Simulation summary

Calculations on Pt$_4$Mg$_2$B (space group Cmmm) with DFT-r2SCAN yield a Pt–B nearest-neighbor distance of 2.08 Å and a Mg–Pt nearest-neighbor distance of 2.81 Å.
With DFT-r2SCAN, we obtain for AgNO$_3$ (space group R3c) a N–O nearest-neighbor distance of 1.26 Å and an Ag–O nearest-neighbor distance of 2.41 Å.
Calculations on Pt$_3$Pr$_2$Si$_5$ (space group Ibam) with DFT-r2SCAN yield a Pt–Si nearest-neighbor distance of 2.44 Å and a Pr–Si nearest-neighbor distance of 3.06 Å.
Calculations on PbSe$_2$O$_6$ (space group P2$_1$/c) with DFT-r2SCAN yield a Se–O nearest-neighbor distance of 1.70 Å and a Pb–O nearest-neighbor distance of 2.16 Å.
With DFT-r2SCAN, we obtain for Ba$_2$BN$_2$Cl (space group I4$_1$32) a B–N nearest-neighbor distance of 1.34 Å, a Ba–N nearest-neighbor distance of 2.73 Å and a Ba–Cl nearest-neighbor distance of 3.18 Å.
With DFT-r2SCAN, we obtain for Ti2WFe (space group P4/mmm) a Ti–Fe nearest-neighbor distance of 2.64 Å and a Ti–W nearest-neighbor distance of 2.72 Å.
With DFT-r2SCAN, we obtain for Al$_5$Rh$_4$Fe (space group P4/mmm) a Fe–Al nearest-neighbor distance of 2.47 Å and a Rh–Al nearest-neighbor distance of 2.55 Å.
Calculations on Mn$_7$W$_6$ (space group R-3m) with DFT-r2SCAN yield a nearest-neighbour Mn–Mn distance of 2.35 Å, a nearest-neighbour W–W distance of 2.53 Å and a W–Mn nearest-neighbor distance of 2.67 Å.
Calculations on Ir$_4$FeY$_2$Ge$_3$ (space group P-4m2) with DFT-r2SCAN yield an Ir–Ge nearest-neighbor distance of 2.41 Å, a Fe–Ir nearest-neighbor distance of 2.47 Å and an Y–Ge nearest-neighbor distance of 3.16 Å.
Calculations on Zn4MnS5 (space group Cm) with DFT-r2SCAN yield a Zn–S nearest-neighbor distance of 2.33 Å and a Mn–S nearest-neighbor distance of 2.39 Å.
With r²SCAN+rVV10, we obtain for Ba$_6$PI$_3$Br$_2$ (space group C2/m) a Ba–P nearest-neighbor distance of 3.12 Å, a Ba–Br nearest-neighbor distance of 3.28 Å and a Ba–I nearest-neighbor distance of 3.49 Å.
With r²SCAN+rVV10, we obtain for the rubidium actinium protactinium selenide Rb3Ac3PaSe8 (space group R-3m, No. 166) a Pa–Se nearest-neighbor distance of 2.90 Å, an Ac–Se nearest-neighbor distance of 3.10 Å and a Rb–Se nearest-neighbor distance of 3.47 Å.